First-principles data

orthorhombic phospham in No. 19
functional: r²SCAN
largest Pockels coefficient: 2.71 pm/V
largest n3r: 17.1 pm/V
largest n3r over the permittivity along the field: 2.45 pm/V

orthorhombic O4TeZn in No. 30
functional: r²SCAN
largest Pockels coefficient: 1.77 pm/V
largest n3r: 16.7 pm/V
largest n3r over the permittivity along the field: 1.48 pm/V

Ge2Se3S in Cm
functional: r2SCAN and r2SCAN+rVV10
largest Pockels coefficient: 1.12 pm/V
largest n3r: 9.99 pm/V
largest n3r over the permittivity along the field: 2.10 pm/V

monoclinic ordered Ba1.5Sr0.5MgSi2O7 in No. 8
functional: r²SCAN
largest Pockels coefficient: 0.58 pm/V
largest n3r: 2.71 pm/V
largest n3r over the permittivity along the field: 0.34 pm/V

rhombohedral AsInO3 in No. 160
functional: r²SCAN
largest Pockels coefficient: 2.87 pm/V
largest n3r: 18.0 pm/V
largest n3r over the permittivity along the field: 2.88 pm/V

Sc11Nb3O24 in P1
functional: r²SCAN
largest Pockels coefficient: 3.34 pm/V
largest n3r: 36.0 pm/V
largest n3r over the permittivity along the field: 1.12 pm/V

chalcopyrite N2NaP
functional: r²SCAN
largest Pockels coefficient: 1.17 pm/V
largest n3r: 8.54 pm/V
largest n3r over the permittivity along the field: 1.08 pm/V

tetragonal AgCNH2S2 in No. 122
functional: r²SCAN
largest Pockels coefficient: 5.59 pm/V
largest n3r: 62.7 pm/V
largest n3r over the permittivity along the field: 7.32 pm/V